Formula & Method & Remark & Result \\
\hline
junction between GaAs and In$_{0.625}$Al$_{0.25}$Ga$_{0.125}$As$_{0.1875}$P$_{0.8125}$, strained to GaAs (001) & HSE06 + SOC & - & electron barrier from the first layer into the second 0.138 eV; hole barrier from the first layer into the second 0.407 eV; computed first layer's gap 1.304 eV; computed second layer's gap 1.849 eV \\
junction between InAlAs (In content 43.75%) and In$_{0.5625}$Al$_{0.4375}$As$_{0.5625}$P$_{0.4375}$, strained to InP (110) & HSE06 + SOC & - & electron barrier from the first layer into the second -0.029 eV; hole barrier from the first layer into the second 0.079 eV; computed first layer's gap 1.497 eV; computed second layer's gap 1.548 eV \\
junction between GaAsSb (Sb content 81.25%) and InAs, strained to InAs (001) & HSE06 + SOC & - & electron barrier from the first layer into the second -0.649 eV; hole barrier from the first layer into the second 0.527 eV; computed first layer's gap 0.422 eV; computed second layer's gap 0.300 eV \\
GaAs/Al0.625Ga0.375As0.9375P0.0625 on GaAs(001) & HSE06 + SOC & - & electron barrier from the first layer into the second 0.269 eV; hole barrier from the first layer into the second 0.390 eV; computed first layer's gap 1.304 eV; computed second layer's gap 1.963 eV \\
In0.6875Ga0.3125As0.4375Sb0.5625/In0.25Al0.75As0.625Sb0.375 on InAs(001) & HSE06 + SOC & - & electron barrier from the first layer into the second 0.738 eV; hole barrier from the first layer into the second 0.398 eV; computed first layer's gap 0.131 eV; computed second layer's gap 1.268 eV \\
junction between SiGe (Ge content 75%) and SiGe (Ge content 59.375%), strained to Si$_{0.40625}$Ge$_{0.59375}$ (001) & HSE06 + SOC & - & electron barrier from the first layer into the second -0.111 eV; hole barrier from the first layer into the second 0.166 eV; computed first layer's gap 0.893 eV; computed second layer's gap 0.948 eV \\
In0.0625Ga0.9375As0.1875P0.8125/GaP on GaP(001) & HSE06 + SOC & - & electron barrier from the first layer into the second 0.034 eV; hole barrier from the first layer into the second 0.208 eV; computed first layer's gap 1.976 eV; computed second layer's gap 2.218 eV \\
junction between InAsP (P content 43.75%) and InGaAs (In content 68.75%), strained to InP (001) & HSE06 + SOC & - & electron barrier from the first layer into the second -0.147 eV; hole barrier from the first layer into the second -0.142 eV; computed first layer's gap 0.767 eV; computed second layer's gap 0.477 eV \\
CaSnO3/KNbO3 on CaSnO3(001) & a dielectric-dependent hybrid + SOC & this method failed a lab check: barrier for electrons & electron barrier from the first layer into the second -1.28 eV \\
junction between Sr$_{0.5}$Pb$_{0.5}$HfO$_3$ and PbHfO$_3$, strained to PbHfO$_3$ (001) & a dielectric-dependent hybrid + SOC & this method failed a lab check: barrier for electrons & electron barrier from the first layer into the second -0.841 eV \\
junction between InGaP (In content 81.25%) and InAsP (P content 68.75%), strained to InP (001) & HSE06 + SOC & - & electron barrier from the first layer into the second -0.208 eV; hole barrier from the first layer into the second -0.140 eV; computed first layer's gap 1.368 eV; computed second layer's gap 1.020 eV \\
junction between GaP and AlAs, strained to AlAs$_{0.1875}$P$_{0.8125}$ (001) & HSE06 + SOC & - & electron barrier from the first layer into the second -0.315 eV; hole barrier from the first layer into the second 0.005 eV; computed first layer's gap 2.040 eV; computed second layer's gap 1.730 eV \\
junction between GaAsP (P content 6.25%) and GaAsP (P content 43.75%), strained to GaAs$_{0.5625}$P$_{0.4375}$ (001) & HSE06 + SOC & - & electron barrier from the first layer into the second 0.222 eV; hole barrier from the first layer into the second 0.241 eV; computed first layer's gap 1.461 eV; computed second layer's gap 1.924 eV \\
junction between GaN and AlGaN (Al content 12.5%), strained to GaN (0001) & HSE06 + SOC & - & electron barrier from the first layer into the second 0.155 eV; computed first layer's gap 3.223 eV; computed second layer's gap 3.466 eV \\
junction between In$_{0.25}$Ga$_{0.75}$As$_{0.3125}$Sb$_{0.6875}$ and GaAsSb (Sb content 87.5%), strained to InAs (001) & HSE06 + SOC & - & electron barrier from the first layer into the second 0.220 eV; hole barrier from the first layer into the second -0.0690 eV; computed first layer's gap 0.336 eV; computed second layer's gap 0.487 eV \\
junction between AlSb and HgZnTe (Hg content 50%), strained to AlSb (110) & HSE06 + SOC & this method failed a lab check: barrier for electrons & electron barrier from the first layer into the second -0.749 eV \\
junction between InAlN (In content 12.5%) and AlGaN (Al content 50%), strained to GaN (0001) & HSE06 + SOC & - & electron barrier from the first layer into the second -0.056 eV; computed first layer's gap 4.338 eV; computed second layer's gap 4.121 eV \\
junction between NaTaO$_3$ and KNbO$_3$, strained to KNbO$_3$ (001) & a dielectric-dependent hybrid + SOC & this method failed a lab check: barrier for electrons & electron barrier from the first layer into the second -0.966 eV \\
junction between LaScO$_3$ and SrHfO$_3$, strained to KTaO$_3$ (001) & a dielectric-dependent hybrid + SOC & this method failed a lab check: barrier for electrons & electron barrier from the first layer into the second -0.376 eV \\
junction between SiGe (Ge content 78.125%) and Si, strained to Si (001) & HSE06 + SOC & - & electron barrier from the first layer into the second -0.287 eV; hole barrier from the first layer into the second 0.820 eV; computed first layer's gap 0.590 eV; computed second layer's gap 1.123 eV \\
β-AlGaO3/β-Al0.5Ga1.5O3 on β-Al1.5In0.25Ga0.25O3(010) & a dielectric-dependent hybrid + SOC & - & electron barrier from the first layer into the second -0.636 eV; computed first layer's gap 6.339 eV; computed second layer's gap 5.617 eV \\
In0.8125Al0.1875P/InAs0.4375P0.5625 on InP(110) & HSE06 + SOC & - & electron barrier from the first layer into the second -0.332 eV; hole barrier from the first layer into the second -0.363 eV; computed first layer's gap 1.614 eV; computed second layer's gap 0.919 eV \\
In0.625Al0.375As/InAs0.25P0.75 on In0.625Al0.375As(001) & HSE06 + SOC & - & electron barrier from the first layer into the second -0.161 eV; hole barrier from the first layer into the second 0.111 eV; computed first layer's gap 1.133 eV; computed second layer's gap 1.083 eV \\
junction between ZnSSe (Se content 81.25%) and ZnSe, strained to GaAs (001) & HSE06 + SOC & - & electron barrier from the first layer into the second -0.012 eV; hole barrier from the first layer into the second -0.068 eV; computed first layer's gap 2.399 eV; computed second layer's gap 2.318 eV \\
junction between Zn$_{0.375}$Mg$_{0.625}$S$_{0.75}$Se$_{0.25}$ and Ge, strained to GaAs (110) & HSE06 + SOC & this method failed a lab check: barrier for electrons & electron barrier from the first layer into the second -0.279 eV \\
junction between In$_{0.125}$Al$_{0.875}$As$_{0.875}$P$_{0.125}$ and AlAs, strained to GaAs (001) & HSE06 + SOC & - & electron barrier from the first layer into the second -0.0130 eV; hole barrier from the first layer into the second 0.0808 eV; computed first layer's gap 1.90 eV; computed second layer's gap 1.97 eV \\
junction between InAs and InGaAs (In content 12.5%), strained to InP (001) & HSE06 + SOC & - & electron barrier from the first layer into the second 0.288 eV; hole barrier from the first layer into the second 0.00973 eV; computed first layer's gap 0.319 eV; computed second layer's gap 0.616 eV \\
junction between PbZr$_{0.25}$Sn$_{0.75}$O$_3$ and Ba$_{0.5}$Sr$_{0.5}$Zr$_{0.25}$Hf$_{0.75}$O$_3$, strained to PbZr$_{0.25}$Sn$_{0.75}$O$_3$ (001) & a dielectric-dependent hybrid + SOC & this method failed a lab check: barrier for electrons & electron barrier from the first layer into the second 1.17 eV \\
junction between SiGe (Ge content 62.5%) and SiGe (Ge content 87.5%), strained to Si$_{0.25}$Ge$_{0.75}$ (001) & HSE06 + SOC & - & electron barrier from the first layer into the second 0.196 eV; hole barrier from the first layer into the second -0.209 eV; computed first layer's gap 0.869 eV; computed second layer's gap 0.856 eV \\
junction between GaAsSb (Sb content 25%) and InGaAs (In content 43.75%), strained to In$_{0.375}$Al$_{0.625}$As (001) & HSE06 + SOC & - & electron barrier from the first layer into the second -0.277 eV; hole barrier from the first layer into the second 0.254 eV; computed first layer's gap 0.742 eV; computed second layer's gap 0.719 eV \\
junction between SrZrO$_3$ and La$_{0.5}$Bi$_{0.5}$Sc$_{0.75}$Lu$_{0.25}$O$_3$, strained to LaScO$_3$ (001) & a dielectric-dependent hybrid + SOC & this method failed a lab check: barrier for electrons & electron barrier from the first layer into the second -0.870 eV \\
In0.875Ga0.125As0.375P0.625/In0.5625Al0.4375As on InP(001) & HSE06 + SOC & - & electron barrier from the first layer into the second 0.319 eV; hole barrier from the first layer into the second -0.011 eV; computed first layer's gap 0.985 eV; computed second layer's gap 1.293 eV \\